According to r²SCAN+rVV10, Ho2S6SmTl3 [C2/m, monoclinic] has an E(VB) − E(VB−1) of 1.04 eV.

According to DFT (r2SCAN), BaCu6P4 [I4/mmm] (remark: metallic, and in good metals electrons carry most of the heat) has a bulk modulus divided by modulus of rigidity of 2.31, a longitudinal sound velocity of 4.92 km s⁻¹, a transverse elastic wave velocity vt of 2.58 km s⁻¹, a Debye sound velocity vD of 2.88 km s⁻¹, a TD of 340 K and a theoretical minimum κL of 0.88 W/(m·K).

At the hybrid DFT (HSE06) level, a defect pair of an interstitial N atom and a Si antisite on the C site in 4H-carborundum (remark: Si_C–N_i(+3) can rearrange into a lower defect; Si_C–N_i can rearrange into a lower defect) shows a metastable (+2/+3) level relative to the valence band maximum of 0.93 eV and a metastable (+2/+3) level's depth below the conduction band minimum of 2.21 eV.

At the hybrid DFT (HSE06) level, Ce2PrPm3N6 [C2/m] (remark: 4f moments left out) shows a largest absolute integrated magnetization in any Ce atomic sphere of 0.74 Bohr magnetons.